Computed values

According to DFT (r2SCAN), CsAgCdO$_{2}$ (cesium silver cadmium oxide) (Cmme) has a computed band gap of 1.61 eV.